Calculated properties

| Crystal | Space group | System | Method | Electron effective mass [m_0] | expt. |
|---|---|---|---|---|---|
| BiBO3 | R-3c, rhombohedral | - | r²SCAN | 0.88 | - |
| CsScF4 | I-4m2, tetragonal | - | SCAN | 2.83 | - |
| zinc-blende AlP | - | - | DFT-LDA | 0.31 | - |
| Na2Te | Fm-3m | - | r²SCAN | 0.24 | - |
| tetragonal GeS2 | I-42d, tetragonal | - | GGA-PBEsol | 0.85 | - |
| ZnSe | - | - | GGA-PBEsol | 0.09 | electron mass 0.16 m_e (298 K, density-of-states) |
| GeSi3 | R3m | - | GGA-PBEsol | 0.27 | - |
| LuBiCl6 | R-3 | - | r2SCAN+rVV10 | 0.98 | - |
| K2PdBr6 | R-3, rhombohedral | - | r2SCAN+rVV10 | 0.58 | - |
| Bi2S2IBr | Pmm2, orthorhombic | - | r²SCAN | 0.22 | - |
| NaCdP | Pnma | - | r²SCAN | 0.08 | - |
| B2NP | I-42d, tetragonal | ε_biax = +1% in the (110) plane | rVV10 | 0.36 | - |
| SiO2 | P6_222, hexagonal | ε_biax = +1.6% in the (10-10) plane | GLLB-SC | 0.56 | SiO2 (amorphous): electron mass 0.5 m_e (film, tunnelling effective mass, thermally grown thin oxide, Fowler-Nordheim tunnelling) |
| cubic BAs | F-43m | - | r²SCAN | 0.29 | - |
| Hf3ZrO8 | P1, triclinic | - | r2SCAN+D3(BJ)-ATM | 1.96 | - |
| AlGeS3 | R-3, rhombohedral | - | r2SCAN+rVV10 | 0.62 | - |